DFT results

PET-OMAD-S (machine-learned potential) gives InGa4P4Sb (#160) a unit-cell volume (hexagonal axes) of 674.3 Å³, a number of formula units Z of 3 and a volume per atom of 22.48 Å³. DFT-LDA predicts that zinc telluride (#181) has a unit-cell volume of 148.1 Å³, a number of atoms in the cell of 6 and a volume per atom of 24.69 Å³. r2SCAN meta-GGA gives K2Mg2Si2O7 (P-31m) a unit-cell volume (13 atoms) of 146.8 Å³. r2SCAN meta-GGA gives Sc7BCl12 (#146) a unit-cell volume (hexagonal axes, 60 atoms) of 1323 Å³. DFT (PBEsol) gives ordered Zr0.5Ti0.5PdSi2 (#99) a unit-cell volume of 121.1 Å³ and a number of atoms in the cell of 8. HSE06 hybrid DFT gives HfTa2N (#129) a unit-cell volume of 121.1 Å³, a number of formula units Z of 2 and a volume per atom of 15.14 Å³. DFT (PBEsol) predicts that antiperovskite Sc3AlC (Pm-3m) has a unit-cell volume (Z = 1) of 89.15 Å³. DFT (PBEsol) predicts that Ag6ZnGa (#187) has a unit-cell volume of 128.9 Å³ and a number of atoms in the cell of 8. TM gives K2ZrCl4Br2 (#87) a unit-cell volume (18 atoms) of 511.1 Å³. PET-OMat-S (machine-learned potential) gives TiTaC2 (Fd-3m) a unit-cell volume (64 atoms) of 687.7 Å³ and a volume per atom of 10.75 Å³. r2SCAN meta-GGA predicts that Cs2CuAuCl2Br4 (#139) has a unit-cell volume (20 atoms) of 632.1 Å³. r2SCAN meta-GGA predicts that Hg4TeS3 (P-43m) has a unit-cell volume (8 atoms) of 227.0 Å³ and a volume per atom of 28.38 Å³. vdW-DF-cx predicts that Ta3Te2 (#139) has a unit-cell volume of 218.9 Å³ and a number of formula units Z of 2. r2SCAN meta-GGA gives Cr2MoRh6Pt3 (#12) a unit-cell volume (24 atoms) of 338.9 Å³ and a volume per atom of 14.12 Å³. r2SCAN meta-GGA predicts that TlBaSrYCu2O7 (#6) has a unit-cell volume (Z = 1) of 180.0 Å³. DFT (PBEsol) gives face-centered cubic palladium a unit-cell volume of 58.12 Å³ and a number of atoms in the cell of 4.